Q: What does r2SCAN+rVV10 give for (NH4)2SnP4O13 (P-1)?
A: The convex hull distance ΔE$_{hull}$ is 0.0 meV atom⁻¹, the atomization energy per atom is 4.64 eV atom⁻¹, the volumetric mass density is 2.74 g cm⁻³ and the ΔH$_f$ (incl. SOC) is -1.673 eV atom⁻¹.